Simulation summary

formula; symmetry; case; functional; remark; result; experiment
Ag6CrSiO8; I4_1/amd; free holes; r2SCAN+SOC; The undoped crystal's own electrons and holes change the coefficient by 10 μV/K or more up to 10²⁰ per cm³ at 300 K, up to 10²⁰ at 600 K and up to 10²¹ at 900 K, and the second set's often at heavier doping and lower temperature too. Those values, of which some even have their sign reversed, hang on the gap, and on giving electrons and holes the same relaxation time. r2SCAN can close a real gap. HSE06 gives these bands a gap of 0.68 eV; "highest power factor over relaxation time (300 K) 3.4 ×10¹⁰ W/(m K² s); highest power factor over relaxation time (600 K) 4.4 ×10¹⁰ W/(m K² s); highest power factor over relaxation time (900 K) 2.2 ×10¹⁰ W/(m K² s)"; -
C10H6Cl6CuN2; C2/c; -; r2SCAN+rVV10; -; "quadrupole coupling size (N) 2.58 MHz; highest NQR line (N) 2.10 MHz"; -
Tl3Au2Br7; I4/mmm; -; r2SCAN+rVV10; -; states at Fermi level with spin-orbit coupling 0.13 per eV per atom; -
stannite-type Cu2ZnSiTe4; -; (001) face, half a plane of Cu termination above 2 Te, from the bulk band edges; HSE06; -; surface electron affinity 3.74 eV; -
calcite-type iron borate; -; evaluated at temperature T = 300 K; r2SCAN+U; -; "frequency below which heat is carried in 100 nm grains (50%) 152 cm-1; frequency below which heat is carried in 100 nm grains (90%) 296 cm-1"; -
LiIn(CN2)2; Pbcn; -; r²SCAN; -; "electrons per atom (filled shells, N 2p) 4.0; band centre from the valence band top (filled shells, N 2p) -3.41 eV"; -
CuZnF4; Cmmm; -; r²SCAN; -; "nearest neighbours (Cu–F) 1.89 Å; nearest neighbours (Zn–F) 1.96 Å"; -
SrCo2O4; P2_1/m; -; r2SCAN+U; -; "rms displacement at 298 K (O, a) 0.061 Å; rms displacement at 298 K (O, b) 0.069 Å; rms displacement at 298 K (O, c) 0.064 Å"; -
AuTe2S; P-1; -; r2SCAN+rVV10; -; "elastic constant (C45) 2.7 GPa; elastic constant (C46) 0.3 GPa; elastic constant (C56) -6.4 GPa"; -
LaY3O6; Ia-3; -; r²SCAN; -; "mean phonon frequency (La) 143 cm-1; mean phonon frequency (Y) 194 cm-1; mean phonon frequency (O) 380 cm-1"; -
TaIrRhZn; I-4m2; -; r²SCAN; -; calculated band gap 0.00 eV; -
SbPS4 (antimony thiophosphate); P-1; H_i, growth conditions giving the lowest defect formation energy; r2SCAN+rVV10 with HSE06 band edges; -; "formation energy with Fermi level at valence band top (charge +1) -0.19 eV; formation energy with Fermi level at valence band top (charge 0) 1.76 eV; formation energy with Fermi level at valence band top (charge -1) 2.99 eV"; -
a-La0.4O0.6; -; Ca_La, average over sites; HSE06; "this method missed its lab check; a learned potential made the glass"; "vertical level above valence band (charge 0 to -1) 2.35 eV; vertical level below conduction band (charge 0 to -1) 2.43 eV"; -
a-Te36As34Ge30; -; -; r2SCAN+rVV10; a learned potential made the glass; "harmonic heat capacity (500 K) 0.263 J/(g K); harmonic heat capacity (600 K) 0.265 J/(g K)"; -
MoxCr1−xSi2 (x = 0.5); P6_222; chemically disordered alloy; HSE06; -; "calculated least direct gap 1.31 eV; calculated gap bowing -0.11 eV"; -
BaAg2Se2; P-3m1; electrons; HSE06+SOC; -; "Seebeck coefficient at 300 K (doping 1e+18 per cm³) -264 μV/K; Seebeck coefficient at 300 K (doping 1e+19 per cm³) -100 μV/K; Seebeck coefficient at 300 K (doping 1e+20 per cm³) -27 μV/K"; -
SmBi2O4Cl; P4/mmm; -; r2SCAN+SOC; -; undoped conductivity over relaxation time (900 K) 0.00036 ×10¹⁸ per Ω m s; -
CaLa2Au; P4mm; -; r²SCAN; -; "nearest neighbours (Ca–Au) 3.17 Å; nearest neighbours (La–Au) 3.21 Å; nearest neighbours (La–La) 3.74 Å"; -
tetragonal lithium indium oxide; -; -; HSE06+D3; -; volume 10.4 Å³/atom; -
CeCoCd; Cmcm; -; r²SCAN; -; "interband ε2 (0.5 eV) 31; interband ε2 (0.75 eV) 39; interband ε2 (1 eV) 41; interband ε2 (1.25 eV) 41; interband ε2 (1.5 eV) 39; interband ε2 (2 eV) 31"; -
Ge7F16; Cc; -; r2SCAN+rVV10; -; bulk modulus 24 GPa; -
rock salt barium oxide; Fm-3m; -; an independent-particle absorption spectrum (r2SCAN, shifted to HSE06's gap); -; "calculated height of the onset of absorption above the band gap 0.24 eV; birefringence at 589 nm 0.000; refractive index at 589 nm 1.97"; refractive index = 1.98 (at 589 nm, made by fusion)
2D heterostructure phosphorene/GeI2; -; -; r2SCAN+rVV10 with HSE06 band edges; this method failed a lab check: barrier for holes; hole barrier from the lower sheet into the upper -0.885 eV; -
CrP2 (chromium diphosphide); C2/m; -; r2SCAN+SOC; The undoped crystal's own electrons and holes change the coefficient by 10 μV/K or more up to 10²¹ per cm³ at 300 K, up to 10²¹ at 600 K and up to 10²¹ at 900 K, and the second set's often at heavier doping and lower temperature too. Those values hang on the overlap, and on giving electrons and holes the same relaxation time. r2SCAN can close a real gap. HSE06 gives these bands no gap; "undoped conductivity over relaxation time (300 K) 98 ×10¹⁸ per Ω m s; undoped conductivity over relaxation time (600 K) 97 ×10¹⁸ per Ω m s; undoped conductivity over relaxation time (900 K) 98 ×10¹⁸ per Ω m s"; -
CaYMo2O8; I-4; -; HSE06; -; "electronic permittivity 4.27; refractive index 2.07; birefringence 0.011; reflectance below the gap 0.121; electronic polarisability 18.9 Å³ per formula unit"; -
LiSn2SeS3; R-3m; -; r²SCAN; -; "colour CIELAB (L*) 56; colour CIELAB (a*) -2; colour CIELAB (b*) -6; colour CIELAB (C*) 6"; -
Zr2PtGa8; P4/mmm; -; r²SCAN; -; volume 17.2 Å³/atom; -
1T-hafnium ditelluride; -; -; r2SCAN+D4; -; "shear modulus 19 GPa; Young's modulus 44 GPa"; -
I4/mmm Pt2Si(112) on P-4m2 InGaP2(112) [zincblende (110)]; -; -; r2SCAN+rVV10; this method failed a lab check: work of separation; work of separation 1.87 J/m²; -
Ti2Si; I4/mcm; -; r²SCAN; -; mean energy of a set of vacancies 3.18 eV; -
hexagonal Pd2Si(10-10)/rock-salt LuN(100); -; -; r2SCAN+rVV10 with HSE06 band edges; this method failed a lab check: a barrier's change between two metals on one substrate; "electron barrier -0.14 eV; hole barrier 1.21 eV"; -
Y2Ag2Sn; P4/mbm; -; r²SCAN; -; "wavelength (dip in reflectance) 500 nm; reflectance (dip in reflectance) 49 %"; -